DFT results

According to r²SCAN+rVV10, I$_{6}$In$_{3}$NaTl$_{2}$ (space group C2/m) has a unit-cell volume (24 atoms) of 912.7 Å³ and a volume per atom of 38.03 Å³.
According to r2SCAN, VZnCd2Al3 (space group C2/m) has a unit-cell volume (14 atoms) of 249.2 Å³.
According to LDA, As$_{2}$Ga$_{4}$PSb (space group R3m) has a unit-cell volume (hexagonal axes, 24 atoms) of 548.6 Å³.
According to r²SCAN+rVV10, LaSe$_{4}$Sr$_{2}$Y (space group P2/m) has a unit-cell volume of 221.8 Å³ and a number of formula units Z of 1.
According to r²SCAN+rVV10, PtS$_{10}$W$_{4}$ (space group C2/m) has a unit-cell volume (30 atoms) of 566.5 Å³.
According to PET-OMat-S (machine-learned potential), Ni$_{2}$SnZr$_{2}$ (space group Cmmm) has a unit-cell volume (10 atoms) of 177.4 Å³.
At the PBEsol level, Rh (space group Fm-3m) shows a unit-cell volume of 54.47 Å³, a number of atoms in the cell of 4 and a volume per atom of 13.62 Å³.
According to PBEsol, Sc2InGaO6 (space group R3) has a unit-cell volume (hexagonal axes) of 341.4 Å³ and a number of formula units Z of 3.
At the r2SCAN level, CsCdAl2As3 (space group Ama2) shows a unit-cell volume of 754.6 Å³ and a number of formula units Z of 4.
At the r2SCAN level, O$_{6}$TiZr$_{2}$ (space group P4$_{2}$/mnm) shows a unit-cell volume of 216.1 Å³, a number of formula units Z of 2 and a volume per atom of 12.00 Å³.
According to HSEsol, GeSe$_{3}$Tl$_{2}$ (space group P-1) has a unit-cell volume (12 atoms) of 346.7 Å³.
At the PBEsol level, BaFe2PbO6 (space group P4/mmm) shows a unit-cell volume of 115.1 Å³ and a number of atoms in the cell of 10.
According to PET-OMAD-S (machine-learned potential), hexagonal B$_{2}$Nb has a unit-cell volume (Z = 1) of 27.32 Å³.
According to r2SCAN, LiZn2 (space group I4/mmm) has a unit-cell volume of 83.04 Å³ and a number of formula units Z of 2.
At the MACE-MPA-0 (machine-learned potential) level, MgPbS2 (space group P4/mmm) shows a unit-cell volume (Z = 1) of 93.26 Å³.
According to r2SCAN, wurtzite CdS (space group P63mc) has a unit-cell volume (4 atoms) of 101.9 Å³.
According to PBE+D3(BJ), B$_{5}$N$_{6}$Sc (space group P3m1) has a unit-cell volume (12 atoms) of 126.1 Å³.
According to vdW-DF3-opt1, cyclohexasulfur (S) has a unit-cell volume (hexagonal axes) of 389.5 Å³, a number of atoms in the cell of 18 and a volume per atom of 21.64 Å³.
At the r2SCAN level, HgMg$_{5}$O$_{6}$ (space group P-6m2) shows a unit-cell volume (12 atoms) of 148.3 Å³.
At the PBEsol level, BCoIr$_{2}$Mg (space group P4/mmm) shows a unit-cell volume (Z = 1) of 63.21 Å³.
According to r2SCAN, Cu$_{2}$In$_{3}$Sn (space group Fmm2) has a unit-cell volume (Z = 4) of 473.3 Å³.
According to SevenNet-l3i5 (machine-learned potential), Hf$_{3}$NbS$_{8}$ (space group I-42m) has a unit-cell volume (Z = 2) of 488.4 Å³ and a volume per atom of 20.35 Å³.
According to r²SCAN+U, LiNiFeV2O8 (space group P-1) has a unit-cell volume of 138.6 Å³ and a number of atoms in the cell of 13.
At the BEEF-vdW level, Ag$_{2}$AlS$_{4}$Sb (space group I-4) shows a unit-cell volume (16 atoms) of 403.5 Å³ and a volume per atom of 25.22 Å³.
At the HSE06+D3 level, chalcopyrite ZnSiAs2 (space group I-42d) shows a unit-cell volume (Z = 4) of 332.8 Å³.
At the r2SCAN level, AlBCaO$_{4}$ (space group P6$_{3}$) shows a unit-cell volume (Z = 6) of 663.2 Å³.
At the r2SCAN level, MoO$_{48}$Sn$_{15}$TaZr$_{7}$ (space group P1) shows a unit-cell volume of 877.7 Å³, a number of atoms in the cell of 72 and a volume per atom of 12.19 Å³.
At the r²SCAN+rVV10 level, RbS$_{4}$Tl (space group P1) shows a unit-cell volume of 170.6 Å³, a number of formula units Z of 1 and a volume per atom of 28.43 Å³.
According to r²SCAN0, Cs$_{2}$H$_{4}$Mg (space group I4/mmm) has a unit-cell volume of 271.2 Å³ and a number of formula units Z of 2.
According to PBEsol, Ag$_{2}$InO$_{4}$Sc (space group P-3m1) has a unit-cell volume of 112.4 Å³ and a number of formula units Z of 1.
At the optB88-vdW level, CoPTa$_{4}$ (space group I422) shows a unit-cell volume (12 atoms) of 186.9 Å³.
At the r²SCAN+rVV10 level, 2H-S$_{2}$Sn (space group P-3m1) shows a unit-cell volume (3 atoms) of 69.24 Å³.